r2SCAN gives cesium ozonide (P21/c) (remark: the magnetic order is undecided) a total magnetic moment of 0.00 μB/formula unit.
PBE predicts that AsCeIr3 (P4mm) has a total magnetic moment per formula unit of 0.00 μB.
PBE predicts that CeIr3 (Pm-3m) has a magnetic moment of 0.00 μB per formula unit.
r2SCAN gives wurtzite boron nitride a total magnetic moment of 0.00 μB per formula unit.
r²SCAN+rVV10 gives K2AgBiCl6 (Fm-3m) a magnetic moment of 0.00 μB per formula unit.
PBE0 predicts that AlCrTa2O8 (Cmm2) has a total magnetic moment per formula unit of 0.00 μB.
r2SCAN gives Ti4CrN5 (R-3m) (remark: another spin order may be lower) a total magnetic moment per formula unit of 2.19 μB.
r2SCAN gives NiPtSi (P4/nmm) a total magnetic moment of 0.00 μB per formula unit.
PBEsol gives Ru4Co (R-3m) (remark: another spin order may be lower) a net moment of 1.21 μB/formula unit.
r²SCAN+rVV10 predicts that IrAl31Sb8As24 (R3m) has a net moment of 0.00 μB/formula unit.
r²SCAN+U predicts that Li8MnO6 (R-3) has a net moment of 3.0 μB per formula unit.
r²SCANh predicts that Mn3NiO12Y4 (P-1) has a magnetic moment per formula unit of 13.0 μB.
PBEsol predicts that BaO6Ti3 (P4/mmm) (remark: another spin order may be lower) has a magnetic moment of 1.74 μB/formula unit.
r²SCAN+rVV10 gives Ag2Cl8KRh (P-1) a total magnetic moment of 0.00 μB per formula unit.
LDA predicts that CrPt4Zn (P4/mmm) (remark: not the ground state) has a net moment per formula unit of 0.13 μB.
r2SCAN predicts that CuNiO2 (P3121) has a magnetic moment of 1.0 μB/formula unit.